In experiments on unstrained NbLiO3 (R3c), the electronic permittivity is 4.5 (single crystal, at 1060 nm, square of refractive index at 1.06 um) and the refractive index is 2.286 (single crystal, n0). We ran r2SCAN on ferroelectric NbLiO3 in R3c, no. 161 (+1.2% [0001]/[1-100] shear strain) and found that its lowest zone-centre optic mode frequency (negative when imaginary) is 155.0 cm^-1, its ⟨ε∞⟩ is 4.898 and its n_avg (long-wavelength limit, mean over directions) is 2.213.
We ran r2SCAN on Sn2Ir2Mg in P-3m1, no. 164 ((11-20) biaxial strain, ε = +1.5%) and found that its lowest zone-centre optic mode frequency (negative when imaginary) is 72.52 cm^-1.